Cu2CdGeSeS3 in Cm, No. 8, electron transport
functional: HSE06+SOC
maximum S²σ/τ at 300 K: 1.6 ×10¹⁰ W/(m K² s)
maximum S²σ/τ at 600 K: 6.7 ×10¹⁰ W/(m K² s)
maximum S²σ/τ at 900 K: 15 ×10¹⁰ W/(m K² s)